Computed values

Within r2SCAN, MnRu3Al2 in Cmmm is found to have an ε$_2$^inter(3 eV) of 20 and an ε$_2$^inter(5 eV) of 8.0. Within r²SCAN+rVV10, Y$_4$Sb$_2$AsS in P2/m is found to have an ε$_2$^inter(3 eV) of 10 and an ε$_2$^inter(5 eV) of 8.6. V$_4$MoRu$_3$ in Pmmm was studied in r2SCAN, where its ε$_2$^inter(0.5 eV) equals 74, its ε$_2$^inter(0.75 eV) equals 50, its ε$_2$^inter(1 eV) equals 49, its ε$_2$^inter(1.25 eV) equals 40, its ε$_2$^inter(1.5 eV) equals 39 and its ε$_2$^inter(2 eV) equals 38. Within r2SCAN, RuSn$_2$ in I4/mcm is found to have an ε$_2$^inter(0.5 eV) of 32, an ε$_2$^inter(0.75 eV) of 31, an ε$_2$^inter(1 eV) of 31, an ε$_2$^inter(1.25 eV) of 29, an ε$_2$^inter(1.5 eV) of 13 and an ε$_2$^inter(2 eV) of 8.1.